Ni31MnO32 (Immm, orthorhombic); r2SCAN+U; enthalpy of formation: -1.25 eV/atom
ordered InP0.5Sb0.5 (Cm, monoclinic); evGW@r2SCAN; calculated band gap: 0.52 eV
TaW8 (I4/mmm, tetragonal); r2SCAN; lattice parameter a: 9.558 Å; c: 3.183 Å; density: 18.86 g/cm3; nearest-neighbor distance averaged over all atoms: 2.739 Å; average nearest-neighbor distance around W (CN = 8): 2.756 Å
H-form P4O10; r2SCAN+rVV10; E_hull: 61 meV atom⁻¹; E_coh: 5.15 eV/atom; density: 2.48 g/cm3 [lab value: cohesive energy = 4.9512 eV per atom (hexagonal, 0 K), density = 2.3 g/cm³ (H-form)]
Ba3Cr2O7 (P-1, triclinic); HSE06; maximum absolute local magnetic moment on Cr (atomic-sphere integration): 1.69 μB
LaAuSe2 (C2/m, monoclinic); r2SCAN; lattice parameter a: 7.700 Å; b-axis length: 4.845 Å; c: 6.955 Å; density: 6.704 g/cm3; nearest-neighbor distance averaged over all atoms: 2.571 Å; conventional unit cell angle β: 109.5 deg
ScTiNiCu (F-43m, cubic); r2SCAN; density: 5.96 g/cm3
LiAgYCl5 (C2/c, monoclinic); r2SCAN+rVV10; 4d orbital population per Ag atom (occupied states): 9.9; occupied Ag 4d band centre relative to the VBM: -1.68 eV; 4d orbital population per Y atom (occupied states): 1.6; 3p orbital population per Cl atom (occupied states): 5.5; occupied Cl 3p band centre relative to the VBM: -2.53 eV